Q: What does RPA@r²SCAN give for AlAsO4 [Cmmm]?
A: The energy relative to the I-4 phase is -20.63 meV/atom.